Task: estimate the DFT-r2SCAN result for orthorhombic Sr2GaSn (#38).
Answer: density of states at the Fermi energy 0.33 per eV per atom

Task: estimate the r²SCAN+rVV10 result for Ti3InN(111) (Pm-3m) on top of AlInN2(100) (Pmc21) [wurtzite (11-20)] (remark: this method failed a lab check: work of separation).
Answer: ideal work of separation 3.10 J/m2

Q: What does r²SCAN+SOC give for orthorhombic Rb2CuFeSe4 (#70)?
A: The magnetocrystalline anisotropy constant is 0.72 MJ/m³, the E_MAE is 0.98 meV per magnetic atom and the spin magnetisation is 0.16 T.

Task: estimate the DFT-r2SCAN result for Fe5B2P (I4/mcm).
Answer: average Fe vibrational frequency ω_av 225 cm-1, average B vibrational frequency ω_av 544 cm-1 and average P vibrational frequency ω_av 316 cm-1

Task: estimate the r²SCAN+U result for AlRuVO5 (Cc).
Answer: mass density 5.44 g cm⁻³ and ΔE vs. competing phases 67 meV/atom

Q: What does DFT-HSE06 give for orthorhombic C8H5F6NO4S2 (#43)?
A: The theoretical E_g (direct) is 5.36 eV and the theoretical electronic band gap E_g with SOC included is 5.36 eV.

Task: estimate the DFT-r2SCAN result for tetragonal Sc4HfN4 (#87).
Answer: unscreened intraband plasma energy 3.41 eV, minimum unscreened ħω_p over polarizations 2.71 eV, energy of the lowest plasmon mode 14.06 eV, localized surface plasmon resonance quality factor −ε_1/ε_2 at 633 nm 0.42, fraction of incident sunlight absorbed by an opaque specimen 54 % and luminous transmittance T_lum for a 10 nm thin film 58 %

Task: estimate the DFT-r2SCAN result for tetragonal MnRh6Ir (#123).
Answer: D(E_F) with spin-orbit interaction 0.98 per eV per atom and cohesive energy including spin-orbit coupling 5.27 eV/atom

Q: What does r²SCAN shifted to the HSE06 gap+SOC give for orthorhombic LiH2SI (#51)?
A: The refractive index at 589 nm for light polarized along a is 1.83, the refractive index along the b axis at 589 nm is 1.96 and the refractive index along the c axis at 589 nm is 2.05.

Q: What does DFT-r2SCAN give for hexagonal PdAuGa (#189)?
A: The average Bader charge of Pd is -0.27 e, the average Bader charge of Au is -0.41 e and the average Bader charge of Ga is 0.68 e.

Q: What does DFT-r2SCAN give for monoclinic MgGa2V3O8 (110) (#12) (terminated by Ga over 3 O)?
A: The E_vac − E_F is 4.47 eV.

Task: estimate the DFT-HSE06 result for Ta on Nb's site in Li2TaNbO6 (R3).
Answer: transition level (4+/0) above E_v 0.92 eV and transition level (4+/0) below E_c 4.23 eV

Q: What does DFT-r2SCAN give for orthorhombic V2Co3Pt (#65)?
A: The net magnetization is 0.00 μB per atom.

Task: estimate the DFT-r2SCAN result for tetragonal La2Zn2Sn (#127).
Answer: width of the energy range where the principal components of Re ε differ in sign 0.00 eV and average interband ε₂ between 800 and 2500 nm 37

Q: What does PET-OMAD-S (machine-learned potential) give for trigonal Ba3S2Te (#164) (remark: without LO-TO splitting)?
A: The highest phonon wavenumber at q = 0 (without LO–TO splitting) is 215 cm-1.

Task: estimate the r²SCAN+rVV10 result for monoclinic PtN2S2 (#12) (remark: elastically unstable).
Answer: mass density 4.81 g cm⁻³